DFT results

| Compound | Symmetry | Theory | Remark | Total magnetic moment [μB/formula unit] |
|---|---|---|---|---|
| Y6IrI10 | P-1 | r²SCAN+rVV10 | - | 1.00 |
| orthorhombic CuPCl | No. 63 | r²SCAN+rVV10 | - | 0.00 |
| rhombohedral BaAg$_6$F$_{12}$ | No. 166 | r2SCAN meta-GGA | - | 0.00 |
| hexagonal Mo$_3$OsIr$_3$ | No. 176 | r²SCAN+rVV10 | - | 0.00 |
| rhombohedral CaSnSe$_2$ | No. 166 | r2SCAN meta-GGA | - | 0.00 |
| tetragonal Ca$_{15}$CuO$_{16}$ | No. 119 | r²SCAN0 | the magnetic order is undecided | 1.00 |
| cubic Fe$_3$N$_4$ | No. 227 | PBE+U | another spin order may be lower | 2.85 |
| monoclinic YInW$_2$N$_6$ | No. 15 | r2SCAN meta-GGA | - | 0.00 |